DFT (r2SCAN) gives SrPtSi3 (I4mm) a width of the hyperbolic region of 0.00 eV and a mean imaginary part of the interband dielectric function from 800 to 2500 nm of 37.
DFT (r2SCAN) gives SrRhPd2Ga4 (R-3m) a width of the hyperbolic region of 0.00 eV and a mean imaginary part of the interband dielectric function from 800 to 2500 nm of 26.
DFT (r2SCAN) gives Fe7Co (Pmmm) a width of the hyperbolic region of 0.00 eV and a mean imaginary part of the interband dielectric function from 800 to 2500 nm of 20.
DFT (r2SCAN) predicts that Sr6Au5As (Immm) has a width of the hyperbolic region of 0.00 eV and a mean imaginary part of the interband dielectric function from 800 to 2500 nm of 21.
DFT (r2SCAN) gives BaPtAl9 (P6_3/mmc) a width of the hyperbolic region of 0.00 eV and a mean imaginary part of the interband dielectric function from 800 to 2500 nm of 55.
DFT (r2SCAN) gives Au6Ga2Ge (C2/m) a width of the hyperbolic region of 0.00 eV and a mean imaginary part of the interband dielectric function from 800 to 2500 nm of 57.
DFT (r2SCAN) gives La8Cu2Al (C2/m) a width of the hyperbolic region of 0.00 eV and a mean imaginary part of the interband dielectric function from 800 to 2500 nm of 57.
DFT (r2SCAN) predicts that La2Pd4SnGe3 (P-4m2) has a width of the hyperbolic region of 0.00 eV and a mean imaginary part of the interband dielectric function from 800 to 2500 nm of 29.